First-principles data

MgCoGa2 (space group Pnma, #62) was studied in DFT-r2SCAN, where its unit cell volume (Z = 4) equals 240.5 Å³.
SiO2 (space group P6_222, #180) was studied in PET-OMat-S (machine-learned potential), where its unit cell volume (Z = 3) equals 126.2 Å³ and its volume per atom equals 14.02 Å³.
Within DFT-r2SCAN, Ta2V2WRu (space group P4mm, #99) is found to have a unit cell volume (6 atoms) of 91.46 Å³.
Within DFT-r2SCAN, La2Cu4GaSn3 (space group P-4m2, #115) is found to have a unit cell volume of 206.4 Å³ and a number of formula units Z of 1.
Within r2SCAN+D4, CeThO4 (space group P4/mmm, #123) is found to have a unit cell volume of 83.76 Å³ and a number of atoms in the cell of 6.
Within DFT-r2SCAN, NbV2Cr21 (space group C2/m, #12) is found to have a unit cell volume (48 atoms) of 563.1 Å³.
Within PET-OMat-S (machine-learned potential), cubic antiperovskite Fe3ZnC is found to have a unit cell volume (5 atoms) of 53.20 Å³ and a volume per atom of 10.64 Å³.
Within mBEEF, ReRh2 (space group Cmcm, #63) is found to have a unit cell volume (12 atoms) of 162.2 Å³.